Calculated properties

| formula | space group | case | functional | site-averaged Pt 4f7/2 BE (initial-state approximation) [eV] | initial-state ΔEB of Pt 4f7/2 (max − min over sites) [eV] |
|---|---|---|---|---|---|
| Ba2Pt | #166 | element: Pt | r²SCAN, initial state alone | 70.50 | 0.00 |